Simulation summary

Compound  Symmetry  Functional  Result  measured
Nb7 Ti1  #139  DFT-r2SCAN  energy above hull 21 meV/atom; cohesive energy 6.19 eV/atom; states at Fermi level 1.59 per eV per atom; unenhanced Sommerfeld coefficient 30.00 mJ/(mol K²); density 8.09 g/cm³  Nb0.875Ti0.125 (alloy, Im-3m): Sommerfeld coefficient = 8.9 mJ/(mol K²)
La3 Pt1 Ru1  #14  DFT-r2SCAN  energy above hull 30 meV/atom; cohesive energy 5.42 eV/atom; states at Fermi level 0.83 per eV per atom; unenhanced Sommerfeld coefficient 9.80 mJ/(mol K²); density 8.38 g/cm³; formation energy with spin-orbit coupling -0.656 eV/atom  -
Ge2 Hf2 Pt1  #12  DFT-r2SCAN  energy above hull 114 meV/atom; cohesive energy 6.04 eV/atom; states at Fermi level 0.29 per eV per atom; unenhanced Sommerfeld coefficient 3.40 mJ/(mol K²); density 13.09 g/cm³; formation energy with spin-orbit coupling -0.800 eV/atom  -
YPtZnAl2  I4mm  DFT-r2SCAN  energy above hull 58 meV/atom; cohesive energy 4.53 eV/atom; states at Fermi level 0.43 per eV per atom; unenhanced Sommerfeld coefficient 5.10 mJ/(mol K²); density 7.26 g/cm³; formation energy with spin-orbit coupling -0.839 eV/atom  -
Mn2 Pd9 Ta1  #123  DFT-r2SCAN  energy above hull 16 meV/atom; cohesive energy 4.71 eV/atom; states at Fermi level 0.51 per eV per atom; unenhanced Sommerfeld coefficient 14.4 mJ/(mol K²); density 11.52 g/cm³; formation energy with spin-orbit coupling -0.428 eV/atom  -
Eu2 Pt7  #194  DFT-r2SCAN  energy above hull 0.0 meV/atom; cohesive energy 5.71 eV/atom; states at Fermi level 1.21 per eV per atom; unenhanced Sommerfeld coefficient 25.65 mJ/(mol K²); density 16.44 g/cm³; formation energy with spin-orbit coupling -0.787 eV/atom  -
YZrZn4  F-43m  DFT-r2SCAN  energy above hull 92 meV/atom; cohesive energy 2.94 eV/atom; states at Fermi level 0.71 per eV per atom; unenhanced Sommerfeld coefficient 9.96 mJ/(mol K²); density 6.88 g/cm³  -
Pd6 Pt5 Zr1  #71  DFT-r2SCAN  energy above hull 43 meV/atom; cohesive energy 5.24 eV/atom; states at Fermi level 1.07 per eV per atom; unenhanced Sommerfeld coefficient 30.2 mJ/(mol K²); density 15.27 g/cm³; formation energy with spin-orbit coupling -0.347 eV/atom  -